Calculated properties

According to PBEsol, Lu2NBi (P4/nmm) has a unit cell volume of 170.2 Å³, a number of formula units Z of 2 and a volume per atom of 21.28 Å³.